{"formula": "monoclinic HfO2", "sg": "P21/c", "case": "N on O's site next to Sn on Hf's site", "xc": "DFT (r2SCAN)", "remark": "the host may rearrange around N_O–Sn_Hf(+5); N_O(+5) may not be converged", "complex binding energy (positive = bound) for N_{O}^5+ + Sn_{Hf}^0 ⇌ (N_{O}–Sn_{Hf})^5+ [eV]": -0.06}
{"formula": "cubic scandia", "sg": "Ia-3", "case": "silicon-silicon pair (Si_{Sc}–Si_{Sc})", "xc": "PBE0", "complex binding energy (positive = bound) for Si_{Sc}^+ + Si_{Sc}^+ ⇌ (Si_{Sc}–Si_{Sc})^2+ [eV]": 0.24, "complex binding energy (positive = bound) for Si_{Sc}^- + Si_{Sc}^+ ⇌ (Si_{Sc}–Si_{Sc})^0 [eV]": 0.58, "complex binding energy (positive = bound) for Si_{Sc}^- + Si_{Sc}^- ⇌ (Si_{Sc}–Si_{Sc})^2- [eV]": 0.54}